Within r²SCAN, tetragonal Sc5Ru4Hg (P4/mmm, no. 123) is found to have a L* of 72, a CIELAB a* of -3, a yellowness (b*) of 3 and a C* value in CIELAB color space of 4. orthorhombic Nb2Rh3Pt3 (Pmmm, no. 47) was studied in r²SCAN, where its E_form equals -0.66 eV atom⁻¹. Within MS2, α-hafnium is found to have an incompressibility of 116 GPa. When it is measured, the bulk modulus is 108.5 GPa (Voigt-Reuss-Hill average from elastic constants). Valence-band holes in orthorhombic SrLaAuTe2Se (Cmcm, no. 63) was studied in HSE06 with spin–orbit coupling, where its 300 K Seebeck coefficient when doped to 1e+18 carriers per cubic centimeter equals 400 uV/K, its 300 K Seebeck coefficient when doped to 1e+19 carriers per cubic centimeter equals 220 uV/K, its 300 K Seebeck coefficient when doped to 1e+20 carriers per cubic centimeter equals 106 uV/K and its 300 K Seebeck coefficient when doped to 1e+21 carriers per cubic centimeter equals 27 uV/K. non-crystalline Si0.51Al0.39Zr0.1O0.921N0.589 was studied in r²SCAN+rVV10 (remark: a learned potential made the glass), where its harmonic specific heat at 100 K equals 0.201 kJ/(kg K), its harmonic specific heat at 150 K equals 0.347 kJ/(kg K), its harmonic specific heat at 200 K equals 0.476 kJ/(kg K), its harmonic specific heat at 250 K equals 0.585 kJ/(kg K), its harmonic specific heat at 300 K equals 0.674 kJ/(kg K) and its harmonic specific heat at 400 K equals 0.803 kJ/(kg K). Within rev-vdW-DF2, the point defect Pt_{Cu} (site 1 of 3) in orthorhombic Ca4Cu3Al (Pmm2, no. 25) (substitution level 1/12) is found to have a density of states N(E) averaged over approximately EF ± 0.4 eV of 0.641 states/eV per atom. Ba3Fe2TcO9 (P-3m1) was studied in r²SCAN+U, where its per-atom electron population of the occupied Ba(5p) states equals 5.9, its occupied Ba 5p band center relative to the Fermi level equals -11.50 eV, its per-atom electron population of the occupied Fe(3d) states equals 5.7, its occupied Fe 3d band center relative to the Fermi level equals -6.35 eV, its per-atom electron population of the occupied Tc(4d) states equals 4.4 and its occupied Tc 4d band center relative to the Fermi level equals -5.43 eV. The (101) surface of TiAu2 (I4/mmm) (6.3 Å film) was studied in GGA-PBEsol, where its density of states N(E) averaged over approximately EF ± 0.2 eV equals 1.193 states/eV per atom, its spin polarisation of the electronic states near the Fermi level equals 14.91 % and its maximum atom-resolved spin moment equals 0.320 Bohr magnetons. tetragonal germanium monosulfide (GeS) (P42/mnm, no. 136) was studied in r²SCAN, where its conduction-band effective mass equals 0.32 m_0. ZnMnSnO4 (P4122) was studied in r²SCAN+U, where its ⟨μ_spin(Mn)⟩ including induced moments equals 5 Bohr magnetons. Within r²SCAN, orthorhombic Mg5Zn3 (Cmmm, no. 65) is found to have a width of the hyperbolic region of 0.00 eV and a mean ε2 over 800–2500 nm (interband only, no Drude term) of 68. Within r²SCAN, RbB3O5 (C2/c) is found to have an E_form of -2.57 eV atom⁻¹. monoclinic FrWF6 (C2/c, no. 15) was studied in r²SCAN+U (remark: without LO-TO splitting), where its top zone-centre optical mode equals 682 cm^-1. Within SevenNet-0+D3(BJ) (machine-learned potential), cubic HfPdGe (F-43m, no. 216) is found to have a minimum optical phonon frequency ω_min at the Γ point (imaginary modes negative) of 146.2 cm^-1. Within r²SCAN, hexagonal AgCuAl2O4 (P-6m2, no. 187) (remark: without LO-TO splitting) is found to have a top zone-centre optical mode of 835 cm^-1. Within r²SCAN, trigonal Ag2PdF6 (P-31m, no. 162) is found to have a Pd–F nearest-neighbor distance of 1.95 Å and an Ag–F nearest-neighbor distance of 2.36 Å. Within HSE, a neutral Sb vacancy in USbTe (P4/nmm) (24-atom cell, from the pure elements) (remark: doubtful: it includes the strain energy of another functional's geometry) is found to have an E_form of 1.22 eV. Within r²SCAN+rVV10, hexagonal Ba2PdAuSb2 (P-6m2, no. 187) is found to have a L* of 70, a CIELAB a* of 2, a yellowness (b*) of 7 and a C* value in CIELAB color space of 8. Within GGA-PBEsol, tetragonal Co2RhAl (P4/mmm, no. 123) (remark: doubtful: the cell is unstable against strain in DFT) is found to have an elastic stiffness c11 of 229.3 GPa, an elastic stiffness c12 of 247.2 GPa, an elastic stiffness c13 of 163.3 GPa, an elastic stiffness c33 of 223.1 GPa and an elastic stiffness c44 of 105.5 GPa. Within HSE, orthorhombic CaNi2Si (Pmmn, no. 59) (remark: without LO-TO splitting) is found to have a top zone-centre optical mode of 396 cm^-1. tetragonal YPt2Zn2 (I4/mmm, no. 139) was studied in r²SCAN, where its width of the hyperbolic region equals 0.00 eV and its mean ε2 over 800–2500 nm (interband only, no Drude term) equals 37. rhombohedral Ta3NbS8 (R-3m, no. 166) was studied in r²SCAN+rVV10, where its spectral reflectance R(λ) at 450 nm equals 20 %, its spectral reflectance R(λ) at 550 nm equals 42 %, its spectral reflectance R(λ) at 633 nm equals 48 % and its spectral reflectance R(λ) at 650 nm equals 48 %. Within mBEEF, monoclinic VHg (P21/m, no. 11) is found to have a calculated energy band gap of 0.00 eV. Within r²SCAN+rVV10, the Ru(0001)/TiSi2(111) (C49 type) interface (remark: this method failed its lab check) is found to have an ideal work of separation of 4.51 J/m2, a work of adhesion (limited to the metal's work of cohesion) of 4.51 J/m2 and an equilibrium wetting angle θeq of 67 °.